First-principles data

compound  symmetry  theory  result
Rb2Pd3Se4  Fddd  r2SCAN+rVV10  nearest-neighbour Pd–Se distance 2.46 Å; nearest-neighbour Rb–Se distance 3.56 Å
Y2Co2O7  R-3  r2SCAN+U  nearest-neighbour Co–O distance 1.88 Å; nearest-neighbour Y–O distance 2.13 Å
CaPd2Ag10  Fmmm  r²SCAN  nearest-neighbour Ag–Ag distance 2.72 Å; nearest-neighbour Pd–Ag distance 2.72 Å; nearest-neighbour Ca–Ag distance 3.29 Å
ThPdAl  P-62m  r²SCAN  nearest-neighbour Pd–Al distance 2.69 Å; nearest-neighbour Th–Pd distance 3.03 Å
TiNb2AuN  P4/mmm  r²SCAN  nearest-neighbour Ti–N distance 2.07 Å; nearest-neighbour Nb–N distance 2.12 Å; nearest-neighbour Nb–Au distance 2.96 Å
Mn6O7F5  Cm  r2SCAN+U  nearest-neighbour Mn–O distance 1.80 Å; nearest-neighbour Mn–F distance 1.85 Å
SrCa4Al5Sn  P-6m2  r²SCAN  nearest-neighbour Al–Al distance 2.68 Å; nearest-neighbour Sr–Al distance 3.17 Å; nearest-neighbour Sr–Sn distance 3.24 Å; nearest-neighbour Ca–Al distance 3.25 Å
K2NiF5  P4/mmm  r2SCAN+U  nearest-neighbour Ni–F distance 1.81 Å; nearest-neighbour K–F distance 2.83 Å
Ir3Ge4  C2/m  r²SCAN  nearest-neighbour Ir–Ge distance 2.38 Å
HgCrTeO6  C2/c  r²SCAN  nearest-neighbour Cr–O distance 1.86 Å; nearest-neighbour Te–O distance 1.92 Å; nearest-neighbour Hg–O distance 2.07 Å
Ag2Ga5Al5  C2/m  r²SCAN  nearest-neighbour Ag–Ga distance 2.59 Å; nearest-neighbour Ag–Al distance 2.63 Å; nearest-neighbour Ga–Al distance 2.68 Å
BiNb3Te3  P6_3/m  r2SCAN+rVV10  nearest-neighbour Nb–Te distance 2.79 Å; nearest-neighbour Bi–Nb distance 2.91 Å